At the Boltzmann equation in PET-MAD, on a structure that the potential relaxed and DFT didn't level, cubic Os₂TiSn [Fm3̄m, cubic] (temperature: 300) shows an average κ_L at room temperature (MLIP, BTE) of 25.90 W m⁻¹ K⁻¹, a lattice thermal conductivity along the most conductive direction at room temperature from the Boltzmann transport equation with a machine-learned potential of 25.90 W m⁻¹ K⁻¹, a MLIP-BTE phonon thermal conductivity at room temperature, minimised over all directions of 25.90 W m⁻¹ K⁻¹, a lattice thermal conductivity anisotropy ratio κ_max/κ_min at room temperature (BTE, machine-learned potential) of 1.00, a direction-averaged LTC in the isotopically pure limit at room temperature (MLP-based phonon BTE) of 28.31 W m⁻¹ K⁻¹ and an average phonon linewidth as a percentage of frequency at room temperature from a BTE calculation with a machine learning potential (MLP) of 0.28 %.
According to Boltzmann equation in PET-MAD, on a structure that the potential relaxed and DFT didn't, orthorhombic MgNb₂O₄ [Pnnm, orthorhombic] (temperature: 300) has an average κ_L at room temperature (MLIP, BTE) of 27.58 W m⁻¹ K⁻¹, a lattice thermal conductivity along the most conductive direction at room temperature from the Boltzmann transport equation with a machine-learned potential of 41.90 W m⁻¹ K⁻¹, a MLIP-BTE phonon thermal conductivity at room temperature, minimised over all directions of 9.00 W m⁻¹ K⁻¹, a lattice thermal conductivity anisotropy ratio κ_max/κ_min at room temperature (BTE, machine-learned potential) of 4.66, a direction-averaged LTC in the isotopically pure limit at room temperature (MLP-based phonon BTE) of 28.02 W m⁻¹ K⁻¹ and an average phonon linewidth as a percentage of frequency at room temperature from a BTE calculation with a machine learning potential (MLP) of 0.63 %.
At the Boltzmann equation in PET-MAD, on a structure that the potential relaxed and DFT didn't level, cubic MgS [F4̄3m, cubic] (temperature: 300, grain: 20) shows an average κ_L at room temperature (MLIP, BTE) of 47.08 W m⁻¹ K⁻¹, a lattice thermal conductivity along the most conductive direction at room temperature from the Boltzmann transport equation with a machine-learned potential of 47.08 W m⁻¹ K⁻¹, a MLIP-BTE phonon thermal conductivity at room temperature, minimised over all directions of 47.08 W m⁻¹ K⁻¹, a lattice thermal conductivity anisotropy ratio κ_max/κ_min at room temperature (BTE, machine-learned potential) of 1.00, a direction-averaged LTC in the isotopically pure limit at room temperature (MLP-based phonon BTE) of 50.03 W m⁻¹ K⁻¹ and an average phonon linewidth as a percentage of frequency at room temperature from a BTE calculation with a machine learning potential (MLP) of 0.57 %.